| Formula | Space group | Case | Functional | Remark | Result | experiment |
|---|---|---|---|---|---|---|
| EuPdF6 | R-3 | - | DFT (r2SCAN) | - | volume per atom 15.6 Å³ per atom | - |
| tetragonal Co₂NiAl₅ | #107 | +2.4% uniaxial deformation along [100], cell otherwise fixed | DFT-LDA | - | D(E) averaged from about 0.2 eV below to about 0.2 eV above E_F 0.499 states/eV per atom | - |
| Ir2Si | Pnma | - | DFT (r2SCAN) | - | rms displacement of Ir along the a axis at 298 K 0.057 Å; rms vibrational amplitude of Ir in the b direction at 298 K 0.056 Å; square root of the c-axis mean-square displacement (MSD) of Ir at 298 K 0.058 Å; rms displacement of Si along the a axis at 298 K 0.070 Å; rms vibrational amplitude of Si in the b direction at 298 K 0.061 Å; square root of the c-axis mean-square displacement (MSD) of Si at 298 K 0.067 Å | - |
| tetragonal CaWO₄ | - | under +1.5% shear between [001] and [110] | DFT (r2SCAN) | - | lowest Γ-point phonon frequency excluding acoustic modes (imaginary reported as negative) 84.64 cm-1; average high-frequency dielectric constant 3.606; mean long-wavelength refractive index 1.899 | unstrained CaWO4 (scheelite, I41/a): electronic permittivity 3.75 (along c); unstrained CaWO4 (tetragonal, I41/a): refractive index 1.92 (anisotropic) |
| trigonal YMgCu₂Ge₂ | #164 | - | DFT (r2SCAN) | - | Ge 4p orbital occupancy per atom 3.6; DOS-weighted average of E − E_F over occupied Ge 4p states -2.93 eV | - |
| cubic NaPb₂IO₆ | #225 | - | r2SCAN + SOC | - | spin splitting of the valence band 0.00 meV; α (VB spin splitting) 0.00 eV Å; spin-splitting energy ΔE (CB) 0.00 meV; conduction-band spin-splitting coefficient α 0.00 eV Å | - |
| rhombohedral Sc₂Rh₂Zn₁₅ | #166 | - | DFT (r2SCAN) | - | avg. Bader vol. (Sc) 12.6 Å³; avg. Bader vol. (Rh) 18.5 Å³; avg. Bader vol. (Zn) 14.7 Å³ | - |
| HfTiI6 | C2/m | - | r2SCAN+U+rVV10 | - | EFG V_zz (Hf) -5.58 ×10²¹ V/m²; EFG asymmetry parameter η at the Hf site 0.12; magnitude of e²qQ/h at the Hf site 455 MHz; maximum hafnium nuclear quadrupole resonance (NQR) frequency 97.4 MHz; EFG V_zz (Ti) 5.10 ×10²¹ V/m²; EFG asymmetry parameter η at the Ti site 0.69 | - |
| trigonal HfTiCSe | #164 | - | DFT (r2SCAN) | - | position of the reflectivity dip 440 nm; reflectance at the dip 31 % | - |
| Mo₂C(101)/tetragonal ZrO₂(101) interface | - | - | r2SCAN+rVV10 with HSE06 band edges | this method failed a lab check: a barrier's change between two metals on one substrate | Φ_Bn 1.91 eV; Φ_Bp 3.78 eV | - |
| tetragonal Ba₂InNbO₆ | #123 | - | hybrid DFT (HSE06) | - | calculated lowest direct bandgap 2.76 eV; calculated band-gap energy (incl. SOC) 1.27 eV | - |
| YRhSi2 | Cmcm | - | DFT (r2SCAN) | - | mean Bader charge on yttrium atoms 1.74 e; mean Bader charge on rhodium atoms -1.73 e; mean Bader charge on silicon atoms 0.00 e | - |
| hexagonal GdSH | #187 | - | DFT (PBEsol) | - | enthalpy of formation -1.64 eV/atom | - |
| tetragonal Rh₂TeO₆ | #136 | electrons as charge carriers | HSE06 + SOC | - | maximum S²σ/τ at room temperature 16 ×10¹⁰ W/(m K² s); maximum S²σ/τ at 600 K 36 ×10¹⁰ W/(m K² s); maximum S²σ/τ at 900 K 55 ×10¹⁰ W/(m K² s) | - |
| orthorhombic IrGa₂ | #63 | free holes | r2SCAN + SOC | The undoped crystal's own electrons and holes change the coefficient by 10 μV/K or more up to 10²¹ per cm³ at 300 K, up to 10²¹ at 600 K and up to 10²¹ at 900 K, and the second set's often at heavier doping and lower temperature too. Those values hang on the overlap, and on giving electrons and holes the same relaxation time. HSE06 gives these bands no gap | thermopower at 900 K for a doping level of 1e+18 cm⁻³ 4 μV K⁻¹; thermopower at 900 K for a doping level of 1e+19 cm⁻³ 4 μV K⁻¹; thermopower at 900 K for a doping level of 1e+20 cm⁻³ 4 μV K⁻¹; thermopower at 900 K for a doping level of 1e+21 cm⁻³ 1 μV K⁻¹ | - |
| Te(101̄0) with a La₂Hf₂O₇(110) overlayer | - | - | r2SCAN+rVV10 | - | ideal work of separation (W_sep) 0.30 J/m^2; shortest distance across the interface 2.72 Å; interface dipole -0.15 eV | - |